Calculated properties

Formula & Space group & System & Theory & Remark & Result & expt. \\
\hline
PdAg6Au & P-6m2 & - & r2SCAN & - & elastic tensor component C$_{11}$ 171 GPa; elastic tensor component C$_{12}$ 102 GPa; elastic tensor component C$_{13}$ 81.7 GPa; elastic tensor component C$_{33}$ 188 GPa; elastic tensor component C$_{44}$ 27.4 GPa & - \\
Ba1 S3 Sn2 & P2$_1$/m & - & HSE06 + SOC & - & intrinsic thermopower along the most conductive direction at 900 K -704 μV/K; undoped Seebeck coefficient along the second-best conducting direction at 900 K 835 μV/K; intrinsic Seebeck coefficient along the least conductive principal axis at 900 K 872 μV/K & - \\
Ir1 Mn5 & Amm2 & - & r2SCAN + SOC & - & iridium orbital moment m$_{orb}$ for S ∥ c -0.009 Bohr magnetons & - \\
Al1 La1 O3 & Cmcm & - & r2SCAN & - & RMS atomic displacement (La, a axis, 298 K) 0.071 angstrom; root mean square displacement (RMSD) of La along the crystallographic b axis at 298 K 0.070 angstrom; rms vibrational amplitude of lanthanum in the c direction at 298 K 0.069 angstrom; RMS atomic displacement (Al, a axis, 298 K) 0.072 angstrom; root mean square displacement (RMSD) of Al along the crystallographic b axis at 298 K 0.071 angstrom; rms vibrational amplitude of aluminum in the c direction at 298 K 0.062 angstrom & - \\
Ba3 Ir1 O7 & P4/mbm & - & r2SCAN & has imaginary modes; without LO-TO splitting & maximum zone-center phonon frequency (no LO-TO splitting) 733 cm⁻¹ & - \\
CaYCuTe3 & P21/m & holes & r2SCAN + SOC & The undoped crystal's own electrons and holes change the coefficient by 10 μV/K or more up to 10¹⁸ per cm³ at 600 K and up to 10¹⁹ at 900 K, and the second set's often at heavier doping and lower temperature too. Those values, of which some even have their sign reversed, hang on the gap, and on giving electrons and holes the same relaxation time. r2SCAN usually makes a gap too narrow. HSE06 gives these bands a gap of 0.92 eV & highest power factor normalised by the relaxation time at 300 K 6.8 ×10¹⁰ W/(m K² s); highest power factor normalised by the relaxation time at 600 K 15 ×10¹⁰ W/(m K² s); highest power factor normalised by the relaxation time at 900 K 21 ×10¹⁰ W/(m K² s) & - \\
ZnC2O4N4H6 & Pc & - & r2SCAN+rVV10 shifted to the HSE06 gap & - & direct optical absorption onset E$_{onset}$ at 1 μm⁻¹ 7.20 eV; calculated absorption onset energy minus bandgap 0.28 eV; direct optical absorption onset E$_{onset}$ at 10 μm⁻¹ 7.72 eV; optical absorption coefficient for vertical transitions at a wavelength of 589 nm 0.00 per μm; ideal solar cell efficiency η (thickness L = 0.5 μm, direct absorption) 0.0 % & - \\
Mg1 Te1 & P3m1 & - & PBEsol & - & ρ$_{calc}$ 3.779 g/cm3; ⟨d$_{NN}$⟩ 2.788 angstrom; length of lattice vector a 4.555 angstrom; unit-cell parameter c 37.14 angstrom; avg. NN distance at the Mg site (4 neighbors) 2.788 angstrom & Mg1 Te1 (wurtzite, P63mc): density = 3.85 g/cm³ \\
Co1 Ni2 Pt1 Si4 & Pm & +1% [100] uniaxial strain & GFN1-xTB (tight binding) & doubtful: it relaxed to a cell whose proportions differ from the given one's by over 8% & atomic volume 14.0 Å³/atom & - \\
Mo3 O12 Y2 & Pba2 & V$_{O}$ center, multiplicity 4, Wyckoff letter c, fractional position 0.01, 0.37, 0.43 & r2SCAN with HSE06 band edges & further charges may be stable & ZPL energy for hole capture by the +1 charge state 2.90 eV; d$_{FC}$ (hole capture, initial charge state +1) 1.25 eV; average phonon energy ⟨ħω⟩ for hole trapping at a defect of charge +1 67 meV; lower bound to the Huang-Rhys S factor for hole capture at a centre in charge state +1 18.5; classical NMP hole-capture barrier (initial charge state +1) 0.55 eV; free-to-bound emission peak (radiative hole capture, initial q = +1) 1.65 eV & - \\
Hf1 Si1 Zr1 & Ima2 & - & r2SCAN & - & bulk modulus B 140 GPa & - \\
YMg2Pd4In & R-3m & - & r2SCAN & - & modulus of rigidity 28.9 GPa; Young modulus 79.6 GPa; Poisson coefficient 0.38; ρ$_{calc}$ 7.95 g/cm3; bulk modulus (K) 107 GPa; universal anisotropy 1.9 & - \\
gallium nitride channel with an amorphous Ta$_{0.9}$Y$_{0.1}$O$_{2.4}$ dielectric & - & - & r2SCAN with hybrid band edges & a learned potential made the glass & hole barrier from GaN into Ta$_{0.9}$Y$_{0.1}$O$_{2.4}$ 1.196 eV & - \\
Na3 Nb1 Se6 Sr2 & C2/m & - & r2SCAN+rVV10 & - & shortest Nb–Se distance 2.61 angstrom; shortest Na–Se distance 2.91 angstrom; shortest Sr–Se distance 3.03 angstrom & - \\
Eu3 Ga1 P3 & Cmce & - & r2SCAN+rVV10 & - & lightness in the CIE L*a*b* color space 62; a* 0.00; color parameter b* -2; C* value in CIELAB color space 2 & - \\
Li2 S2 Zn1 & P3m1 & - & r2SCAN & - & in-plane (ab) hole effective mass 2.3 mₑ; hole effective mass along the c axis 0.38 mₑ & - \\